Computed values

When Fe3Pt4Cu (P4/mmm) is calculated with phonons alone in PBEsol, with the spins held in order, at 300 K, the phonon-limited electron MFP at room temperature is 29.4 nm and the phonon contribution to the electrical resistivity at room temperature is 4.67 μΩ-cm.